Computed values

At the r2SCAN+rVV10 level, melt-quenched amorphous Sb-Te-Ge (36 at.% Te and 16 at.% Ge, balance Sb) (remark: a learned potential made the glass) shows a mass density (ρ) of 5.79 g cm⁻³.